Calculations on MnWCl7 (P42/mmc) with r2SCAN+U yield a max. atomic moment of 4.41 μB, a magnetic polarization J of 0.00 T and an energy gain of the FM state over the most stable alternative spin configuration of -20 meV per magnetic atom.

Calculations on trigonal Sr₃Ca₅Ni (P3m1, #156) with r2SCAN meta-GGA yield a max. atomic moment of 0.10 μB, a magnetic polarization J of 0.01 T and an abs((N_↑ − N_↓)/(N_↑ + N_↓)) at E_F of 10 %.

Calculations on tetragonal Lu₃Y₂Pt₂In (I4̄2m, #121) with r2SCAN meta-GGA yield a max. atomic moment of 0.05 μB, a magnetic polarization J of 0.03 T and an abs((N_↑ − N_↓)/(N_↑ + N_↓)) at E_F of 2 %.

When CrF2 (distorted rutile, P21/c) is measured, the ordered moment is 3.96 μB (for Cr). With r2SCAN+U+rVV10, we obtain for CrF2 (Pbca) a max. atomic moment of 3.12 μB, a magnetic polarization J of 1.29 T and an energy gain of the FM state over the most stable alternative spin configuration of 6 meV per magnetic atom.

Calculations on KNp2Se6 (Immm) with r2SCAN meta-GGA yield a max. atomic moment of 3.44 μB and an abs((N_↑ − N_↓)/(N_↑ + N_↓)) at E_F of 100 %.

Calculations on Co9O10 (P2) with r2SCAN+U yield a max. atomic moment of 2.70 μB, a magnetic polarization J of 0.00 T and an energy gain of the FM state over the most stable alternative spin configuration of -107 meV per magnetic atom.

Calculations on orthorhombic Ca₃La₃Sb₄ (Amm2, #38) with r2SCAN meta-GGA yield a max. atomic moment of 0.08 μB, a magnetic polarization J of 0.04 T, an abs((N_↑ − N_↓)/(N_↑ + N_↓)) at E_F of 62 % and an energy gain of the FM state over the most stable alternative spin configuration of 40.8 meV per magnetic atom.

With r2SCAN+U, we obtain for tetragonal Sr₄MnSnO₈ (P4/mmm, #123) a max. atomic moment of 2.61 μB, a magnetic polarization J of 0.00 T and an energy gain of the FM state over the most stable alternative spin configuration of -23 meV per magnetic atom.